Computed values

- tetragonal Cu₃NbTe₄ (space group I4̄2m, tetragonal): PET-OMAD-S (machine-learned potential) elastic constant C44 13.30 GPa, Poisson's ratio (Hill average) 0.416, longitudinal speed of sound in a polycrystal 3.491 km/s, transverse speed of sound in a polycrystal 1.323 km/s, elastic Debye temperature 150.0 K
- LiPN2 (space group I-42d), temperature: 300, grain: 20: Boltzmann equation in r²SCAN mean lattice thermal conductivity at 300 K by the Boltzmann equation in r2SCAN 45.68 W/(m K), lattice thermal conductivity in its worst direction at 300 K by the Boltzmann equation in r2SCAN 43.15 W/(m K), ratio of the best direction's lattice thermal conductivity to the worst's at 300 K by the Boltzmann equation in r2SCAN 1.18, mean width of the phonons, as a share of their frequency, at 300 K by the Boltzmann equation in r2SCAN 0.50 %, share of the lattice thermal conductivity that is tunnelling between modes at 300 K by the Boltzmann equation in r2SCAN 0.94 %, mean lattice thermal conductivity in r2SCAN at 300 K in grains of 20 nm 11.8 W/(m K)
- trigonal Cs₂WF₆ (space group P3̄m1, trigonal): r²SCAN+U shifted to the HSE06 gap calculated onset above band gap 3.95 eV, onset of direct absorption at 10 per μm 6.38 eV, direct absorption at 589 nm 0.14 per μm, efficiency of an ideal solar cell 0.5 μm thick by direct absorption 0.8 %
- HfSiO4 (space group I41/amd): DFT-r2SCAN compliances at 0 K (S11 + S12) 2.45 1/TPa, compliances at 0 K (S13) -0.77 1/TPa, compliances at 0 K (S33) 2.52 1/TPa